Computed values

| Crystal | Space group | Theory | Result |
|---|---|---|---|
| Ca2Ni3RhSi4 | P-4m2 | DFT (r2SCAN) | states at the Fermi level per eV per atom of its element (Ca 3d) 0.32; states at the Fermi level per eV per atom of its element (Ni 3d) 0.35; states at the Fermi level per eV per atom of its element (Rh 4d) 0.35; states at the Fermi level per eV per atom of its element (Si 3p) 0.33 |
| YMg₂Ga | P4/mmm, no. 123 | DFT (r2SCAN) | states at the Fermi level per eV per atom of its element (Y 4d) 0.87; states at the Fermi level per eV per atom of its element (Ga 4s) 0.009; states at the Fermi level per eV per atom of its element (Ga 4p) 0.52 |